Computed values

We ran r²SCAN with HSE06 band edges on an O interstitial in orthorhombic CaSc2O4 (calcium scandium oxide) (Cmcm) (in the growth that favours it most) and found that its formation energy with the Fermi level at midgap is 2.62 eV.

We ran r²SCAN+rVV10 with HSE06 band edges on Ag(111) on Mg-ended KMgF3(001) (cubic perovskite structure) and found that its electron injection barrier is 4.78 eV.

We ran r²SCAN+rVV10 with HSE06 band edges on Pnma YCuS2(101) on Fd-3m Si(100), fit 2 and found that its hole barrier from YCuS2 into Si is -1.24 eV and its electron barrier from Si into YCuS2 is 0.298 eV.

When monoclinic KNaFe2Cl8 (potassium sodium iron chloride) (C2/m) is calculated with r²SCAN+U+rVV10, the net spin moment is 0.00 μ_B/atom.

We ran r2SCAN on tetragonal LaFe4Sn6 intermetallic (I-42m) and found that its net spin moment is 0.88 μ_B/atom.

We ran r2SCAN on a random solid solution of Y2.167In3.833WO12 (R-3) and found that its ΔE_f is -2.54 eV per atom.

When Ti6O (P-31m) is calculated with r2SCAN (remark: without LO-TO splitting), the highest optical phonon frequency at Γ is 502 1/cm.

When the polar orthorhombic hafnia-type HfO2(210)/CoAl(110) interface is calculated with r²SCAN+rVV10 with HSE06 band edges, the electron injection barrier is 2.29 eV.